We ran DFT-r2SCAN on Sc3MnGa5 (space group Amm2, no. 38) and found that its convex hull distance ΔE_hull is 19 meV per atom, its cohesive energy of the solid is 3.85 eV per atom, its D(E_F) is 0.57 per eV per atom, its γ_band is 11.97 mJ/(mol K²) and its density is 5.62 g/cm³.

When V2IrSi (space group Immm, no. 71) is calculated with DFT-r2SCAN, the convex hull distance ΔE_hull is 100 meV per atom, the cohesive energy of the solid is 5.89 eV per atom, the D(E_F) is 0.54 per eV per atom, the γ_band is 5.12 mJ/(mol K²), the density is 10.42 g/cm³ and the SOC-corrected formation energy is -0.607 eV per atom.

We ran DFT-r2SCAN on SrAg6P2 (space group P4/mmm) and found that its convex hull distance ΔE_hull is 49 meV per atom, its cohesive energy of the solid is 3.14 eV per atom, its D(E_F) is 0.32 per eV per atom, its γ_band is 6.75 mJ/(mol K²) and its density is 7.84 g/cm³.

We ran DFT-r2SCAN on Cu6GaGe (space group Pmm2, no. 25) and found that its convex hull distance ΔE_hull is 12 meV per atom, its cohesive energy of the solid is 3.80 eV per atom, its D(E_F) is 0.29 per eV per atom, its γ_band is 5.44 mJ/(mol K²) and its density is 8.87 g/cm³.

We ran r2SCAN+rVV10 on Cs3U3NpS8 (space group R-3m, no. 166) and found that its convex hull distance ΔE_hull is 0.0 meV per atom, its cohesive energy of the solid is 5.16 eV per atom, its D(E_F) is 0.25 per eV per atom, its γ_band is 8.7 mJ/(mol K²), its density is 5.62 g/cm³ and its SOC-corrected formation energy is -1.813 eV per atom.

When Sc3FeRh4 (space group P4/mmm) is calculated with DFT-r2SCAN, the convex hull distance ΔE_hull is 34 meV per atom, the cohesive energy of the solid is 5.64 eV per atom, the D(E_F) is 0.32 per eV per atom, the γ_band is 6.00 mJ/(mol K²) and the density is 7.94 g/cm³.

When TiOsGe (space group Ima2) is calculated with DFT-r2SCAN, the convex hull distance ΔE_hull is 0.0 meV per atom, the cohesive energy of the solid is 6.14 eV per atom, the D(E_F) is 0.27 per eV per atom, the γ_band is 1.89 mJ/(mol K²), the density is 11.49 g/cm³ and the SOC-corrected formation energy is -0.565 eV per atom.

We ran DFT-r2SCAN on LaScGe3 (space group P63/mmc, no. 194) and found that its convex hull distance ΔE_hull is 28 meV per atom, its cohesive energy of the solid is 4.71 eV per atom, its D(E_F) is 0.51 per eV per atom, its γ_band is 5.95 mJ/(mol K²) and its density is 5.99 g/cm³.